First-principles data

| Crystal | Symmetry | Theory | Magnitude of ms(Cr) with SOC [μB] | net spin moment μS from a spin-orbit calculation [μB per formula unit] |
|---|---|---|---|---|
| WCr₂Ni₉ | P4/mmm | r²SCAN | 2.81 | 6.23 |